First-principles data

crystal  space group  method  unit cell volume [Å³]  number of formula units Z
CdZnLi<sub>4</sub>Ge<sub>2</sub>S<sub>8</sub>  Amm2, no. 38  r2SCAN  652.6  2